Calculated properties

r²SCAN+rVV10 predicts that C18H15AgN4O4 (space group P-1) has a m*h (4° off [110]) of 5.1 mₑ and a m*h (18° off [1−11]) of 17 mₑ.
r2SCAN predicts that Co3RuIr12 (space group P4/mmm) has an absolute local spin moment on Co including SOC of 2.01 Bohr magnetons.
r²SCAN+rVV10 shifted to the HSE06 gap predicts that Sr3Ge2P4 (space group P21/c) has a computed absorption onset relative to the band gap of 0.43 eV, a threshold energy for direct absorption of 10 per micrometer of 2.22 eV, a direct absorption coefficient at 589 nm of 5.5 per μm and a maximum theoretical PV efficiency for a 0.5-micrometer-thick absorber (direct absorption only) of 18.9 %.
PET-OMAD-S (machine-learned potential) gives In6GaPAs6 (space group R3m) a Hill shear modulus of 25.47 GPa, an isotropic Young's modulus in the Voigt–Reuss–Hill (VRH) scheme of 66.24 GPa, an elastic stiffness coefficient c11 of 93.81 GPa, an elastic stiffness coefficient c12 of 36.70 GPa, an elastic stiffness coefficient c13 of 33.18 GPa and an elastic stiffness coefficient c33 of 104.5 GPa.
r²SCAN+rVV10 gives Pt3Bi4 (space group C2/m) a cell volume per atom of 24.5 A^3/atom.
r2SCAN gives LiLaPt2Ge2 (space group P-3m1) a ΔEf of -0.95 eV per atom.
r²SCAN+U gives RbMoO(PO4)Cl (space group P4/nmm) an electric field gradient Vzz at Rb of -0.40 ×10²¹ V/m², an EFG asymmetry parameter η at the Rb site of 0.00, a Rb quadrupolar coupling constant CQ (absolute value) of 1.28 MHz, a highest NQR transition frequency for Rb of 0.641 MHz, an electric field gradient Vzz at Mo of 9.02 ×10²¹ V/m² and an EFG asymmetry parameter η at the Mo site of 0.00.
r2SCAN gives Cu6AgZn12 (space group R-3) a Cu 3d projected DOS at the Fermi level (states/eV per Cu atom) of 0.060, an Ag 4d projected DOS at the Fermi level (states/eV per Ag atom) of 0.032 and a Zn 3d projected DOS at the Fermi level (states/eV per Zn atom) of 0.005.
r2SCAN gives NbW(010) (space group Cmmm) a vacuum work function of 4.67 eV.
r2SCAN predicts that ordered BaZr0.5Ti0.5O3 (space group Fm-3m) has an average QTAIM charge of Ba of 1.57 e, an average QTAIM charge of Zr of 2.61 e, an average QTAIM charge of Ti of 2.35 e and an average QTAIM charge of O of -1.35 e.
PBEsol gives Lu2S2Te (space group P-3m1) a static k value of 18.4.
MACE-MPA-0 (machine-learned potential) predicts that MgPb2SnS4 (space group C2/m) (at 3 GPa) has a frequency of the lowest Γ-point optical mode (negative values denote imaginary frequencies) of 47.96 cm-1.
r2SCAN predicts that TaNb9 (space group P4/mmm) (+1% biaxial strain in the (001) plane) has an avg. in-plane stress (+ = tension) of 1.946 GPa.
PBEsol gives FeCo4Ni2(11-20) (space group R3m) (6.1 Å film) a vacuum work function of 4.51 eV.
BEEF-vdW, on RPBE's structures gives Ti2PN(0001) (space group P63/mmc) (slab: large) a H adsorption energy (BEEF-vdW) of -0.94 eV.
r2SCAN gives Mn3Pd4Cu (space group Fmmm) a density of states at the Fermi level of 0.23 per eV per atom.